Simulation summary

hexagonal BiTiHfAs (P-6m2) by r²SCAN -> N(EF) 0.33 per eV per atom
Sr3Ga2P4 (C2/c), (001) surface, ending in half a plane of Sr over GaP, from the bulk band edges by HSE06 -> E_vac − E_VBM 3.74 eV